crystal	symmetry	functional	result
K2NaCrO4	I-4	r²SCAN + spin-orbit coupling	magnetic anisotropy energy (MAE) 0.041 meV per magnetic atom
Y4TiCo5	P4/mmm	r²SCAN + spin-orbit coupling	magnetic anisotropy energy (MAE) -0.028 meV per magnetic atom; spin magnetization 0.17 T
TiVCl6	P-31m	r²SCAN + spin-orbit coupling	magnetic anisotropy energy (MAE) 0.036 meV per magnetic atom
MgCrIr4Ga2	P4/mmm	r²SCAN + spin-orbit coupling	magnetic anisotropy energy (MAE) 3.3 meV per magnetic atom
VRhIrGa	I-4m2	r²SCAN + spin-orbit coupling	magnetic anisotropy energy (MAE) 0.12 meV per magnetic atom; spin magnetization 0.10 T